Computed values

At the PET-OMAD-S (machine-learned potential) level, ScTa3Re2 (space group Imm2) shows a volume of the conventional unit cell (Z = 2) of 212.2 Å³ and a volume per atom of 17.68 Å³.
According to PET-OMat-S (machine-learned potential), NiTaO4 (space group I4_1md) has a cell volume V (24 atoms) of 268.8 Å³.
According to SOGGA, cubic SnO2 (space group Pa-3) has a unit cell volume of 133.3 Å³, a number of formula units Z of 4 and a volume per atom of 11.10 Å³.
According to DFT-PBEsol, NaTaO3 (space group R3c) has a volume of the unit cell (hexagonal axes, 30 atoms) of 356.6 Å³.
According to DFT-PBEsol, rock-salt PbS has a unit cell volume of 205.1 Å³ and a number of formula units Z of 4.
According to PET-MAD-S 1.6 (machine-learned potential), MgGePAs (space group I212121) has a volume of the unit cell (Z = 4) of 375.1 Å³.
At the DFT (LDA) level, YScInN3 (space group P3m1) shows a unit-cell volume (Z = 1) of 73.95 Å³.
According to SevenNet-0 (machine-learned potential), Ba4HfO6 (space group R-3c) has a unit cell volume (hexagonal axes) of 1256 Å³, a number of formula units Z of 6 and a volume per atom of 19.02 Å³.